With r2SCAN+rVV10, we obtain for Fr3NpCl6 (C2/m) a Np local moment of 3.68 Bohr magnetons.

With r2SCAN+rVV10, we obtain for CsNpSeS (P-3m1) a Se local moment of -0.04 Bohr magnetons and a S local moment of -0.04 Bohr magnetons.

Calculations on CrSbF10 (P21/c) with r2SCAN+U+rVV10 yield a Cr local moment of 0.83 Bohr magnetons.

With r2SCAN meta-GGA, we obtain for Na3Mn3TaSe8 (R-3m) a Mn local moment of 4.11 Bohr magnetons and a Ta local moment of 0.24 Bohr magnetons.

With r2SCAN+U, we obtain for CsCoRu2O8 (R-3) a Co local moment of 2.49 Bohr magnetons and a Ru local moment of -0.55 Bohr magnetons.

With r2SCAN+U, we obtain for RbCdUBr6 (P-31c) a U local moment of 2.79 Bohr magnetons.

With r2SCAN meta-GGA, we obtain for Y2Nb2Ge2C (I4/mmm) an Y local moment of 0.03 Bohr magnetons.

Calculations on Sr3ReO6 (P21/c) with r2SCAN meta-GGA yield a Re local moment of 0.43 Bohr magnetons.

Calculations on Nb2CrMn (P4/mmm) with r2SCAN meta-GGA yield a Nb local moment of -0.28 Bohr magnetons, a Cr local moment of 1.00 Bohr magnetons and a Mn local moment of 0.47 Bohr magnetons.

With r2SCAN+rVV10, we obtain for YMnTe3 (P21/m) an Y local moment of 0.03 Bohr magnetons and a Mn local moment of 4.12 Bohr magnetons.

With r2SCAN meta-GGA, we obtain for Cr3PtP4 (Pm) a Pt local moment of 0.11 Bohr magnetons.

Calculations on Ba2CaAlGe2 (Ibam) with r2SCAN meta-GGA yield a Ba local moment of 0.09 Bohr magnetons, a Ca local moment of 0.04 Bohr magnetons and an Al local moment of 0.03 Bohr magnetons.

Calculations on RbCdPuBr6 (P-31c) with r2SCAN+rVV10 yield a Pu local moment of 4.80 Bohr magnetons.

Calculations on RbCeCl4 (Pnma) with r2SCAN+U yield a Ce local moment of 0.99 Bohr magnetons.

Calculations on C8H10CoN4O6S2 (P-1) with r2SCAN+rVV10 yield a Co local moment of 2.53 Bohr magnetons.

With r2SCAN meta-GGA, we obtain for La15In4Sn (P4/mmm) a Sn local moment of -0.04 Bohr magnetons.

Calculations on Rb2CeCu3Te5 (C2/m) with r2SCAN+rVV10 yield a Ce local moment of 0.92 Bohr magnetons.

Calculations on SrAg2InF8 (P-1) with r2SCAN meta-GGA yield an Ag local moment of 0.33 Bohr magnetons.

Calculations on Sr5Cr3O12F (P63) with r2SCAN+U yield a Cr local moment of 0.77 Bohr magnetons.

Calculations on CsBa2PuO5 (Immm) with r2SCAN meta-GGA yield a Pu local moment of 2.76 Bohr magnetons.

With r2SCAN+U, we obtain for RaNiAtO6 (C2) a Ni local moment of 1.00 Bohr magnetons.

Calculations on LiEuCo4P4 (P4/mmm) with r2SCAN meta-GGA yield a Eu local moment of 6.73 Bohr magnetons and a Co local moment of 0.37 Bohr magnetons.

Calculations on CsEu(NH2)3 (C2/c) with r2SCAN meta-GGA yield a Eu local moment of 6.68 Bohr magnetons.

Calculations on AlCr3VSe8 (R3m) with r2SCAN meta-GGA yield a Cr local moment of 2.86 Bohr magnetons and a V local moment of 1.60 Bohr magnetons.